DFT results

formula	symmetry	method	result
AuAgPd2	No. 10	PBEsol+DMFT	electronic specific heat coefficient Cel/T 3.336 mJ/(mol K²)
Mg12Pr	No. 139	r²SCAN	formation energy relative to the convex hull 0.0 meV atom⁻¹; density of states at the Fermi level 0.36 per eV per atom; band value of the electronic specific heat coefficient 10.9 mJ/(mol K²); ρ 2.31 g/cm^3
Ca6RhSb2	P-62m	r2SCAN+rVV10	formation energy relative to the convex hull 38 meV atom⁻¹; cohesive energy Ec 3.54 eV/atom; density of states at the Fermi level 0.30 per eV per atom; band value of the electronic specific heat coefficient 6.39 mJ/(mol K²); ρ 3.73 g/cm^3; ΔEf with SOC -0.789 eV/atom
Zn2Rh3Sc	No. 164	r²SCAN	formation energy relative to the convex hull 0.0 meV atom⁻¹; cohesive energy Ec 4.60 eV/atom; density of states at the Fermi level 0.45 per eV per atom; band value of the electronic specific heat coefficient 6.42 mJ/(mol K²); ρ 9.42 g/cm^3